{"formula": "ordered Hg₀.₅Cd₀.₅Se", "sg": "Pmn2₁, No. 31", "case": "at T = 300 K", "xc": "r2SCAN+rVV10", "lattice thermal conductivity within one 100 nm grain (a) [W/(m K)]": 0.60, "lattice thermal conductivity within one 100 nm grain (b) [W/(m K)]": 0.42, "lattice thermal conductivity within one 100 nm grain (c) [W/(m K)]": 0.43}
{"formula": "YSi3N5", "sg": "P212121", "case": "at 600 K", "xc": "r²SCAN", "lattice thermal conductivity within one 100 nm grain (a) [W/(m K)]": 2.6, "lattice thermal conductivity within one 100 nm grain (b) [W/(m K)]": 2.5, "lattice thermal conductivity within one 100 nm grain (c) [W/(m K)]": 2.2}
{"formula": "zinc cobalt palladium oxide (ZnCoPdO₄)", "sg": "Imma, No. 74", "case": "at T = 600 K", "xc": "r2SCAN+U", "lattice thermal conductivity within one 100 nm grain (a) [W/(m K)]": 5.2, "lattice thermal conductivity within one 100 nm grain (b) [W/(m K)]": 7.8, "lattice thermal conductivity within one 100 nm grain (c) [W/(m K)]": 5.1}
{"formula": "RhOF", "sg": "Pmmn, No. 59", "case": "at T = 600 K", "xc": "r2SCAN+rVV10", "lattice thermal conductivity within one 100 nm grain (a) [W/(m K)]": 37, "lattice thermal conductivity within one 100 nm grain (b) [W/(m K)]": 15, "lattice thermal conductivity within one 100 nm grain (c) [W/(m K)]": 1.9}
{"formula": "manganese titanium oxide (Mn₂TiO₄)", "sg": "P4₃22, No. 95", "case": "at T = 600 K", "xc": "r2SCAN+U", "lattice thermal conductivity within one 100 nm grain (a) [W/(m K)]": 2.7, "lattice thermal conductivity within one 100 nm grain (b) [W/(m K)]": 2.7, "lattice thermal conductivity within one 100 nm grain (c) [W/(m K)]": 2.8}
{"formula": "magnesium aluminum sulfide (MgAl₂S₄)", "sg": "R-3m, No. 166", "case": "at T = 300 K", "xc": "r2SCAN+rVV10", "lattice thermal conductivity within one 100 nm grain (a) [W/(m K)]": 15, "lattice thermal conductivity within one 100 nm grain (b) [W/(m K)]": 15, "lattice thermal conductivity within one 100 nm grain (c) [W/(m K)]": 1.1}
{"formula": "magnesium iron fluoride (Mg₂FeF₆)", "sg": "P4₂/mnm, No. 136", "case": "at T = 600 K", "xc": "r2SCAN+U", "lattice thermal conductivity within one 100 nm grain (a) [W/(m K)]": 4.2, "lattice thermal conductivity within one 100 nm grain (b) [W/(m K)]": 4.2, "lattice thermal conductivity within one 100 nm grain (c) [W/(m K)]": 4.8}
{"formula": "Mg₂ZnTeO₆", "sg": "R3, No. 146", "case": "at T = 600 K", "xc": "r²SCAN", "lattice thermal conductivity within one 100 nm grain (a) [W/(m K)]": 2.7, "lattice thermal conductivity within one 100 nm grain (b) [W/(m K)]": 2.7, "lattice thermal conductivity within one 100 nm grain (c) [W/(m K)]": 2.4}
{"formula": "lanthanum vanadium oxide (La₃VO₆)", "sg": "Cmc2₁, No. 36", "case": "at T = 300 K", "xc": "r2SCAN+U", "lattice thermal conductivity within one 100 nm grain (a) [W/(m K)]": 1.9, "lattice thermal conductivity within one 100 nm grain (b) [W/(m K)]": 1.6, "lattice thermal conductivity within one 100 nm grain (c) [W/(m K)]": 2.5}
{"formula": "NaAuO2", "sg": "Cmcm", "case": "at 300 K", "xc": "r²SCAN", "lattice thermal conductivity within one 100 nm grain (a) [W/(m K)]": 1.6, "lattice thermal conductivity within one 100 nm grain (b) [W/(m K)]": 1.9, "lattice thermal conductivity within one 100 nm grain (c) [W/(m K)]": 12}
{"formula": "SrCaMgAs2", "sg": "Cmc21", "case": "at 600 K", "xc": "r2SCAN+rVV10", "lattice thermal conductivity within one 100 nm grain (a) [W/(m K)]": 1.5, "lattice thermal conductivity within one 100 nm grain (b) [W/(m K)]": 0.96, "lattice thermal conductivity within one 100 nm grain (c) [W/(m K)]": 1.1}
{"formula": "otavite (CdCO₃)", "case": "at T = 600 K", "xc": "r²SCAN", "lattice thermal conductivity within one 100 nm grain (a) [W/(m K)]": 2.0, "lattice thermal conductivity within one 100 nm grain (b) [W/(m K)]": 2.0, "lattice thermal conductivity within one 100 nm grain (c) [W/(m K)]": 1.7}
{"formula": "WOCl₄", "sg": "I4, No. 79", "case": "at T = 300 K", "xc": "r2SCAN+rVV10", "lattice thermal conductivity within one 100 nm grain (a) [W/(m K)]": 0.64, "lattice thermal conductivity within one 100 nm grain (b) [W/(m K)]": 0.64, "lattice thermal conductivity within one 100 nm grain (c) [W/(m K)]": 3.8}
{"formula": "indium telluride (InTe)", "sg": "R3m, No. 160", "case": "at T = 600 K", "xc": "r2SCAN+rVV10", "lattice thermal conductivity within one 100 nm grain (a) [W/(m K)]": 2.1, "lattice thermal conductivity within one 100 nm grain (b) [W/(m K)]": 2.1, "lattice thermal conductivity within one 100 nm grain (c) [W/(m K)]": 0.41}
{"formula": "strontium manganese oxide (Sr₃Mn₂O₆)", "sg": "R-3c, No. 167", "case": "at T = 600 K", "xc": "r2SCAN+U", "lattice thermal conductivity within one 100 nm grain (a) [W/(m K)]": 2.2, "lattice thermal conductivity within one 100 nm grain (b) [W/(m K)]": 2.2, "lattice thermal conductivity within one 100 nm grain (c) [W/(m K)]": 3.2}
{"formula": "strontium magnesium selenide (SrMgSe₂)", "sg": "R-3m, No. 166", "case": "at T = 600 K", "xc": "r2SCAN+rVV10", "lattice thermal conductivity within one 100 nm grain (a) [W/(m K)]": 1.5, "lattice thermal conductivity within one 100 nm grain (b) [W/(m K)]": 1.5, "lattice thermal conductivity within one 100 nm grain (c) [W/(m K)]": 1.9}